Computed values

1. Pd2AsSe (space group P2_1/c): r2SCAN+rVV10 unit cell volume (16 atoms) 286.2 Å³